Simulation summary

Q: What does r2SCAN+U+rVV10 give for CoMnO4 [Pmc21] (at 300 K)?
A: The phonon frequency below which 50% of the heat is carried is 152 cm-1 and the phonon frequency below which 90% of the heat is carried is 295 cm-1.